Simulation summary

r2SCAN gives AgBaInSn2 (I-4m2) an unscreened intraband plasma energy of 2.88 eV, a minimum unscreened ħω_p over polarizations of 2.59 eV, a lowest plasmon energy of 11.01 eV, a solar absorptivity of the opaque material of 44 %, a T_vis of a 10 nm film of 20 % and a hyperbolic bandwidth of 0.00 eV. r2SCAN gives Nb4O11Sr (P6_322) an energy above the convex hull of 0.0 meV per atom, a cohesive energy of 6.70 eV/atom and a density of 5.00 g/cm^3. anisotropic Eliashberg theory in PBEsol predicts that NOTi3 (R3c) has a Tc obtained by solving the anisotropic Eliashberg equations of 5.9 K. r2SCAN+rVV10 predicts that As2BeCs2Rb2 (R-3m) has a Rb quadrupolar coupling magnitude of 18.5 MHz, a maximum rubidium nuclear quadrupole resonance (NQR) frequency of 9.23 MHz, a principal EFG component Vzz at the Be site of -1.14 ×10²¹ V/m², an electric field gradient asymmetry η at the beryllium nucleus of 0.00, a Be quadrupolar coupling magnitude of 1.46 MHz and a maximum beryllium nuclear quadrupole resonance (NQR) frequency of 0.730 MHz.